First-principles data

With r²SCAN+U+rVV10, we obtain for Ni(O₂)Cl (P1̄) a principal EFG component Vzz at the Ni site of -2.19 ×10²¹ V/m², an electric field gradient asymmetry η at the nickel nucleus of 0.58, a Ni NQCC (absolute value) of 8.58 MHz, a highest nuclear quadrupole resonance frequency of nickel of 4.52 MHz, a principal EFG component Vzz at the Cl site of -4.82 ×10²¹ V/m² and an electric field gradient asymmetry η at the chlorine nucleus of 0.91. With DFT (PBEsol), we obtain for Ba2NiAgN (P4/mmm) an average volume per atom of 23.0 Å³/atom. With DFT (LDA), we obtain for LiCaCoH₆ (F4̄3m) a minimum optical phonon frequency ω_min at the Γ point (imaginary modes negative) of 205.9 cm⁻¹, a relative permittivity εr (electronic contribution, averaged over directions) of 4.777, a n∞ (orientational average) of 2.186 and a double refraction (ne − no) of 0.000. With DFT (r2SCAN), we obtain for Ca2ScVO6 (P21/c) a stiffness matrix element C46 of 6.0 GPa. With DFT (r2SCAN), we obtain for the 193Ir Mössbauer effect in ZrTi₂NiIr₂Al₃ (Amm2) an Ir isomer shift relative to Ir metal of 1.50 mm/s. Calculations on magnesium acetylide (P4₂/mnm) (+1.6% equibiaxial strain in (110)) with DFT (LDA) yield an average volume per atom of 12.5 Å³/atom. With DFT (r2SCAN), we obtain for TiTa2Nb2 (C2/m) a bare conduction-electron plasma energy Ep of 5.80 eV, a lowest bare plasma energy over all polarisations of 5.66 eV, a position of the lowest plasmon resonance of 10.04 eV, a plasmonic quality factor −ε1/ε2 at 633 nm of 0.44, a solar absorptance αs (opaque) of 32 % and a luminous transmittance T_lum for a 10 nm thin film of 32 %. Calculations on ScSe₂S (Cmcm) with r²SCAN+rVV10 (remark: metallic, and in good metals electrons carry most of the heat) yield a B/G ratio of 1.93, a vl of 4.67 km s⁻¹, a speed of sound (transverse waves) of 2.58 km s⁻¹, an average sound velocity of 2.88 km s⁻¹, a Debye temperature of 315 K and a minimum phonon thermal conductivity of 0.74 W/(m K). Calculations on Ni₂₁B₆Sb₂ (Fm3̄m) with DFT (r2SCAN) yield a shear modulus of 79.0 GPa, an elastic modulus of 213 GPa, a lateral contraction ratio ν of 0.35, a mass per unit volume of 8.86 g/cm^3, a bulk modulus B of 233 GPa and an elastic anisotropy index Aᵁ of 0.06. Calculations on TiTaP₂ (P3̄m1) with DFT (r2SCAN) yield an average Ti Bader charge of 1.48 e, an average Ta Bader charge of 1.48 e and an average P Bader charge of -1.48 e. Calculations on a vanadium-on-Zn substitution in ordered Cd₀.₂Zn₀.₈Te₀.₈S₀.₂ (Imm2) (Wyckoff position 4d (0, 0.41, 0.05)) with r²SCAN+rVV10 with HSE06 band edges (remark: further charges may be stable) yield a 0–0 transition energy for electron capture starting from charge state +1 of 1.15 eV, a lattice reorganization energy λ (e⁻ capture, initial q = +1) of 0.25 eV, an average phonon energy ⟨ħω⟩ for electron trapping at a defect of charge +1 of 24 meV, a lower-bound Huang-Rhys factor for capture of an electron by the defect with charge +1 of 10.5, a classical electron capture barrier for charge state +1 of 0.83 eV and a free-to-bound emission peak (radiative electron capture, initial q = +1) of 0.90 eV. Calculations on MnSnS2 (R-3m) with DFT (r2SCAN) yield an average volume per atom of 21.3 Å³/atom. Calculations on ordered Ta₀.₅Nb₀.₅Ni₂ (P3̄m1) with DFT (r2SCAN) yield a density of states within about 0.4 eV of the Fermi energy of 1.239 states/eV per atom. Calculations on Sm2O2Te (I4/mmm) with DFT (r2SCAN) yield a Sm-projected mean phonon frequency of 135 cm⁻¹, an O-projected mean phonon frequency of 420 cm⁻¹ and a Te-projected mean phonon frequency of 84 cm⁻¹. With DFT (r2SCAN), we obtain for Rb₂H₂P₂O₆·2H₂O (P2₁/c) a ΔHf of -1.69 eV per atom. With r²SCAN+rVV10, we obtain for BaEuMgTe₃ (Cmcm) a principal EFG component Vzz at the Ba site of -4.64 ×10²¹ V/m², an electric field gradient asymmetry η at the barium nucleus of 0.20, a Ba NQCC (absolute value) of 26.5 MHz, a highest nuclear quadrupole resonance frequency of barium of 13.3 MHz, a principal EFG component Vzz at the Eu site of 1.44 ×10²¹ V/m² and an electric field gradient asymmetry η at the europium nucleus of 0.33.